{"compound": "D022 Al₃Ti", "space_group": "I4/mmm", "measured": "formation enthalpy = -34 kcal/mol, or -0.369 eV/atom", "method": "rev-vdW-DF2", "enthalpy of formation [eV/atom]": -0.41}
{"compound": "InOF", "space_group": "Fddd", "method": "r²SCAN", "enthalpy of formation [eV/atom]": -2.30}
{"compound": "Lu₂O₉Zr₃", "space_group": "P1", "method": "r²SCAN", "enthalpy of formation [eV/atom]": -3.77}
{"compound": "CsFeO2", "space_group": "I-4", "method": "r²SCAN+U", "enthalpy of formation [eV/atom]": -1.62}
{"compound": "Br₆Ra₂Sr", "space_group": "P6̄2m", "method": "r²SCAN+rVV10", "enthalpy of formation [eV/atom]": -2.49}
{"compound": "CrRuSbO6", "space_group": "P42nm", "method": "r²SCAN", "enthalpy of formation [eV/atom]": -1.70}
{"compound": "Ti2MoB6", "space_group": "P6/mmm", "method": "PBE", "enthalpy of formation [eV/atom]": -0.82}
{"compound": "Ir₂K₃O₉Y", "space_group": "P6̄m2", "method": "r²SCAN", "enthalpy of formation [eV/atom]": -1.66}
{"compound": "AsInMnSe", "space_group": "R3m", "method": "r²SCAN", "enthalpy of formation [eV/atom]": -0.61}
{"compound": "GeI₆Pd", "space_group": "R3", "method": "rev-vdW-DF2", "enthalpy of formation [eV/atom]": -0.19}
{"compound": "Al₆Ga₄Sn", "space_group": "Immm", "method": "LDA", "enthalpy of formation [eV/atom]": 0.04}
{"compound": "PbLaCuSe2S", "space_group": "Cmcm", "method": "r²SCAN+rVV10", "enthalpy of formation [eV/atom]": -1.24}
{"compound": "AuF₃", "space_group": "P2₁2₁2₁", "measured": "AuF3 (P6122): formation enthalpy = -360 kJ/mol, or -0.933 eV/atom (298 K)", "method": "r²SCAN+rVV10", "enthalpy of formation [eV/atom]": -1.15}
{"compound": "Sr(OH)₂·H₂O", "space_group": "Pmc2₁", "measured": "formation enthalpy = -302.3 kcal/mol for Sr(OH)2(H2O) (298 K)", "method": "r²SCAN+rVV10", "enthalpy of formation [eV/atom]": -1.68}
{"compound": "BeCu₂Zn", "space_group": "P4/mmm", "method": "r²SCAN", "enthalpy of formation [eV/atom]": -0.11}
{"compound": "AgAuIn", "space_group": "F4̄3m", "method": "PBEsol", "enthalpy of formation [eV/atom]": -0.06}